Calculated properties

According to r²SCAN + SOC, free carriers (electrons) in Aurivillius-phase La₂Bi₂Ti₃O₁₂ has a maximum PF/τ at 300 K with a Seebeck coefficient of at least 100 μV/K in magnitude of 3.9 ×10¹⁰ W/(m K² s) and a maximum PF/τ at 600 K with a Seebeck coefficient of at least 100 μV/K in magnitude of 18 ×10¹⁰ W/(m K² s).
At the r²SCAN + SOC level, holes in K₂SiO₂(NH₂)₂ (space group P2₁/c) (remark: The holes are so heavy that they may hop rather than move in bands, which the calculation assumes) shows a peak relaxation-time-normalized power factor at 300 K of 6.0 ×10¹⁰ W/(m K² s), a peak relaxation-time-normalized power factor at 600 K of 6.3 ×10¹⁰ W/(m K² s) and a peak relaxation-time-normalized power factor at 900 K of 5.9 ×10¹⁰ W/(m K² s).
At the HSE06 + SOC level, holes in Sr₂TeF₂ (space group I4/mmm) shows a peak relaxation-time-normalized power factor at 300 K of 46 ×10¹⁰ W/(m K² s), a peak relaxation-time-normalized power factor at 600 K of 94 ×10¹⁰ W/(m K² s) and a peak relaxation-time-normalized power factor at 900 K of 130 ×10¹⁰ W/(m K² s).
According to r²SCAN + SOC, free carriers (electrons) in cubic double perovskite Sr₂AlSbO₆ has a peak relaxation-time-normalized power factor at 300 K of 2.4 ×10¹⁰ W/(m K² s), a peak relaxation-time-normalized power factor at 600 K of 6.5 ×10¹⁰ W/(m K² s) and a peak relaxation-time-normalized power factor at 900 K of 12 ×10¹⁰ W/(m K² s).
According to r²SCAN + SOC, holes in stannite Cu₂CdSnTe₄ (remark: The undoped crystal's own electrons and holes change the coefficient by 10 μV/K or more up to 10¹⁹ per cm³ at 300 K, up to 10²⁰ at 600 K and up to 10²⁰ at 900 K, and the second set's often at heavier doping and lower temperature too. Those values, of which some even have their sign reversed, hang on the gap, and on giving electrons and holes the same relaxation time. r2SCAN usually makes a gap too narrow. HSE06 gives these bands a gap of 0.51 eV) has a peak relaxation-time-normalized power factor at 300 K of 4.7 ×10¹⁰ W/(m K² s), a peak relaxation-time-normalized power factor at 600 K of 17 ×10¹⁰ W/(m K² s) and a peak relaxation-time-normalized power factor at 900 K of 35 ×10¹⁰ W/(m K² s).
According to HSE06 + SOC, holes in LiClO₄ (space group Pnma) has a peak relaxation-time-normalized power factor at 300 K of 15 ×10¹⁰ W/(m K² s), a peak relaxation-time-normalized power factor at 600 K of 23 ×10¹⁰ W/(m K² s) and a peak relaxation-time-normalized power factor at 900 K of 24 ×10¹⁰ W/(m K² s).
At the HSE06 + SOC level, free carriers (electrons) in CuAlTe₂ (space group Pm) shows a peak relaxation-time-normalized power factor at 300 K of 7.6 ×10¹⁰ W/(m K² s), a peak relaxation-time-normalized power factor at 600 K of 28 ×10¹⁰ W/(m K² s) and a peak relaxation-time-normalized power factor at 900 K of 61 ×10¹⁰ W/(m K² s).
According to r²SCAN + SOC, holes in Ga₈SbAs₇ (space group F4̄3m) (remark: The undoped crystal's own electrons and holes change the coefficient by 10 μV/K or more up to 10¹⁸ per cm³ at 600 K and up to 10¹⁹ at 900 K, and the second set's often at heavier doping and lower temperature too. Those values, of which some even have their sign reversed, hang on the gap, and on giving electrons and holes the same relaxation time. r2SCAN usually makes a gap too narrow. HSE06 gives these bands a gap of 0.83 eV) has a peak relaxation-time-normalized power factor at 300 K of 6.5 ×10¹⁰ W/(m K² s), a peak relaxation-time-normalized power factor at 600 K of 23 ×10¹⁰ W/(m K² s) and a peak relaxation-time-normalized power factor at 900 K of 44 ×10¹⁰ W/(m K² s).
At the HSE06 + SOC level, holes in δ-Al(OH)₃ (remark: The holes are so heavy that they may hop rather than move in bands, which the calculation assumes) shows a peak relaxation-time-normalized power factor at 300 K of 16 ×10¹⁰ W/(m K² s), a peak relaxation-time-normalized power factor at 600 K of 19 ×10¹⁰ W/(m K² s) and a peak relaxation-time-normalized power factor at 900 K of 20 ×10¹⁰ W/(m K² s).
At the r²SCAN + SOC level, free carriers (electrons) in BeCdSn₂As₄ (space group I4̄) (remark: The undoped crystal's own electrons and holes change the coefficient by 10 μV/K or more up to 10¹⁸ per cm³ at 900 K, and the second set's often at heavier doping and lower temperature too. Those values hang on the gap, and on giving electrons and holes the same relaxation time. r2SCAN usually makes a gap too narrow. HSE06 gives these bands a gap of 0.77 eV) shows a maximum PF/τ at 300 K with a Seebeck coefficient of at least 100 μV/K in magnitude of 3.2 ×10¹⁰ W/(m K² s), a maximum PF/τ at 600 K with a Seebeck coefficient of at least 100 μV/K in magnitude of 13 ×10¹⁰ W/(m K² s) and a maximum PF/τ at 900 K with a Seebeck coefficient of at least 100 μV/K in magnitude of 37 ×10¹⁰ W/(m K² s).
At the HSE06 + SOC level, holes in full-Heusler Ba₂AuSb shows a peak relaxation-time-normalized power factor at 300 K of 27 ×10¹⁰ W/(m K² s), a peak relaxation-time-normalized power factor at 600 K of 78 ×10¹⁰ W/(m K² s) and a peak relaxation-time-normalized power factor at 900 K of 120 ×10¹⁰ W/(m K² s).
At the HSE06 + SOC level, free carriers (electrons) in CdSbP (space group C2) shows a maximum PF/τ at 300 K with a Seebeck coefficient of at least 100 μV/K in magnitude of 3.7 ×10¹⁰ W/(m K² s) and a maximum PF/τ at 600 K with a Seebeck coefficient of at least 100 μV/K in magnitude of 15 ×10¹⁰ W/(m K² s).
At the r²SCAN + SOC level, free carriers (electrons) in BaGaGeH (space group P3m1) (remark: The undoped crystal's own electrons and holes change the coefficient by 10 μV/K or more up to 10¹⁸ per cm³ at 900 K, and the second set's often at heavier doping and lower temperature too. Those values hang on the gap, and on giving electrons and holes the same relaxation time. r2SCAN usually makes a gap too narrow. HSE06 gives these bands a gap of 0.81 eV) shows a peak relaxation-time-normalized power factor at 300 K of 16 ×10¹⁰ W/(m K² s), a peak relaxation-time-normalized power factor at 600 K of 43 ×10¹⁰ W/(m K² s) and a peak relaxation-time-normalized power factor at 900 K of 73 ×10¹⁰ W/(m K² s).
At the r²SCAN + SOC level, holes in AgScSeS (space group R3m) shows a maximum PF/τ at 300 K with a Seebeck coefficient of at least 100 μV/K in magnitude of 2.8 ×10¹⁰ W/(m K² s) and a maximum PF/τ at 600 K with a Seebeck coefficient of at least 100 μV/K in magnitude of 18 ×10¹⁰ W/(m K² s).
According to HSE06 + SOC, holes in Ba(BF₄)₂ (space group C2/m) (remark: The holes are so heavy that they may hop rather than move in bands, which the calculation assumes) has a peak relaxation-time-normalized power factor at 300 K of 6.6 ×10¹⁰ W/(m K² s), a peak relaxation-time-normalized power factor at 600 K of 8.2 ×10¹⁰ W/(m K² s) and a peak relaxation-time-normalized power factor at 900 K of 9.3 ×10¹⁰ W/(m K² s).
According to HSE06 + SOC, holes in 1T-TiS₂ has a peak relaxation-time-normalized power factor at 300 K of 12 ×10¹⁰ W/(m K² s), a peak relaxation-time-normalized power factor at 600 K of 38 ×10¹⁰ W/(m K² s) and a peak relaxation-time-normalized power factor at 900 K of 67 ×10¹⁰ W/(m K² s).
According to r²SCAN + SOC, holes in Sn₂SiS₄ (space group P2₁/c) has a peak relaxation-time-normalized power factor at 300 K of 13 ×10¹⁰ W/(m K² s), a peak relaxation-time-normalized power factor at 600 K of 20 ×10¹⁰ W/(m K² s) and a peak relaxation-time-normalized power factor at 900 K of 23 ×10¹⁰ W/(m K² s).
According to HSE06 + SOC, free carriers (electrons) in Sr₃(BO₃)P (space group P6₃/mmc) has a maximum PF/τ at 300 K with a Seebeck coefficient of at least 100 μV/K in magnitude of 2.6 ×10¹⁰ W/(m K² s).
According to HSE06 + SOC, holes in RhTeCl (space group C2/m) has a maximum PF/τ at 300 K with a Seebeck coefficient of at least 100 μV/K in magnitude of 15 ×10¹⁰ W/(m K² s).
At the r²SCAN + SOC level, holes in rock salt MgS shows a peak relaxation-time-normalized power factor at 300 K of 23 ×10¹⁰ W/(m K² s), a peak relaxation-time-normalized power factor at 600 K of 64 ×10¹⁰ W/(m K² s) and a peak relaxation-time-normalized power factor at 900 K of 100 ×10¹⁰ W/(m K² s).
According to HSE06 + SOC, electrons in SnGe3S4 (space group Pm) has a peak relaxation-time-normalized power factor at 300 K of 8.7 ×10¹⁰ W/(m K² s), a peak relaxation-time-normalized power factor at 600 K of 28 ×10¹⁰ W/(m K² s) and a peak relaxation-time-normalized power factor at 900 K of 56 ×10¹⁰ W/(m K² s).
At the r²SCAN + SOC level, free carriers (electrons) in cubic Rb₂TiF₆ (space group Fm3̄m) (remark: The electrons are so heavy that they may hop rather than move in bands, which the calculation assumes) shows a peak relaxation-time-normalized power factor at 300 K of 4.4 ×10¹⁰ W/(m K² s), a peak relaxation-time-normalized power factor at 600 K of 2.8 ×10¹⁰ W/(m K² s) and a peak relaxation-time-normalized power factor at 900 K of 1.9 ×10¹⁰ W/(m K² s).
At the HSE06 + SOC level, holes in Ba₃AlSb₃ (space group Cmce) shows a maximum PF/τ at 300 K with a Seebeck coefficient of at least 100 μV/K in magnitude of 7.8 ×10¹⁰ W/(m K² s).
According to r²SCAN + SOC, free carriers (electrons) in Bi₁₄O₁₆(SeO₄)₅ (space group C2) has a peak relaxation-time-normalized power factor at 300 K of 3.7 ×10¹⁰ W/(m K² s), a peak relaxation-time-normalized power factor at 600 K of 6.6 ×10¹⁰ W/(m K² s) and a peak relaxation-time-normalized power factor at 900 K of 8.7 ×10¹⁰ W/(m K² s).